DFT results

trigonal Ta2TiSi3C6 (P3m1); DFT-PBEsol; conventional cell volume (Z = 1): 143.3 Å³; volume per atom: 11.94 Å³
NaCl-type HgO; DFT-r2SCAN; conventional cell volume (Z = 4): 115.9 Å³; volume per atom: 14.49 Å³
hexagonal HfIrGa (P-62m); DFT-PBEsol; conventional cell volume: 147.3 Å³; number of atoms in the cell: 9
TiCoZn (Cmcm); MACE-MPA-0 (machine-learned potential); conventional cell volume: 162.9 Å³; number of atoms in the cell: 12
orthorhombic Mg2AuIn (Pmm2); PET-OMat-S (machine-learned potential); conventional cell volume (Z = 1): 83.93 Å³
MgLaNO (Pmc21); SevenNet-0 (machine-learned potential); conventional cell volume: 133.9 Å³; number of atoms in the cell: 8
orthorhombic TiNiSi2 (Pmn2_1); SevenNet-0 (machine-learned potential); conventional cell volume (8 atoms): 104.2 Å³; volume per atom: 13.02 Å³
orthorhombic YV8Sb5 (Pmmn); DFT-PBE; conventional cell volume (Z = 2): 524.2 Å³
tetragonal Pd2PtAu (P4/mmm); DFT-r2SCAN; conventional cell volume (Z = 1): 62.56 Å³
orthorhombic In2Ga3P5 (Imm2); DFT-HSE06; conventional cell volume: 447.9 Å³; number of formula units Z: 2
trigonal Hg2ZnS2Se (P3m1); DFT-r2SCAN; conventional cell volume: 149.1 Å³; number of atoms in the cell: 6; volume per atom: 24.85 Å³
α-Sn (Fd-3m); GFN1-xTB (tight binding); conventional cell volume (8 atoms): 275.4 Å³; volume per atom: 34.43 Å³